Compound & Symmetry & Method & Remark & Result \\
\hline
rock-salt MgSe & Fm-3m & r2SCAN+rVV10 & - & unit cell volume 162.3 Å³; number of atoms in the cell 8 \\
BiBaK & F-43m & DFT (r2SCAN) & - & cell volume 587.0 Å³; number of formula units Z 4 \\
Zr3Li & Cmcm & optB88-vdW & - & cell volume V (16 atoms) 345.4 Å³ \\
SnBaTe & P-6m2 & DFT-LDA & doubtful: it relaxed to a cell whose proportions differ from the given one's by over 8% & unit cell volume (Z = 1) 99.66 Å³ \\
Ga2In3YN6 & P3m1 & DFT (PBEsol) & - & cell volume (12 atoms) 141.9 Å³; volume per atom 11.82 Å³ \\
Al4PAsSb2 & I-42m & DFT (PBEsol) & - & volume of the conventional unit cell 402.7 Å³; number of formula units Z 2; volume per atom 25.17 Å³ \\
AuPd2In3 & P4/mmm & rVV10 & - & conventional cell volume (Z = 1) 117.4 Å³ \\
Sn2NaK3O6 & C2/m & DFT (r2SCAN) & - & volume of the unit cell 339.4 Å³; number of formula units Z 2 \\
NbW3Se7Te & P3m1 & rVV10 & - & unit-cell volume 268.1 Å³; number of formula units Z 1 \\
LaMgPt & P-62m & DFT (r2SCAN) & - & cell volume (9 atoms) 211.8 Å³; volume per atom 23.53 Å³ \\
NbVF6 & I4/mmm & hybrid DFT (HSE06) & - & unit cell volume (Z = 2) 264.5 Å³; volume per atom 16.53 Å³ \\
Ga3Co12Ge & R-3m & DFT (r2SCAN) & - & volume of the unit cell (hexagonal axes) 546.2 Å³; number of atoms in the cell 48 \\
NbO2F & Pma2 & r2SCAN+D4 & - & unit cell volume 119.7 Å³; number of formula units Z 2 \\
Cu2Rb2STe & Amm2 & DFT (PBEsol) & - & cell volume 397.8 Å³; number of formula units Z 2 \\
cementite (Fe3C) & - & DFT (PBEsol) & - & conventional cell volume (16 atoms) 144.5 Å³ \\
N-phase NbNaO3 & - & MACE-MPA-0 (machine-learned potential) & - & cell volume (hexagonal axes) 378.1 Å³; number of formula units Z 6 \\